Computed values

Crystal; Symmetry; Case; Theory; Result
C1 Ge3 Si4; P1; point defect N_C, 1 in every 4 substituted; DFT (LDA); "a-axis length 3.738 Å; cell length b 6.341 Å; unit cell dimension c 6.341 Å; average nearest-neighbor distance at the 4-coordinate dopant site 2.122 Å; relative change in mean atomic volume 0.447 %"
Ge1 N4 Si1 Sn1; Pm; -; DFT-PBE; "a-axis length 8.049 Å; cell length b 3.151 Å; unit cell dimension c 8.161 Å"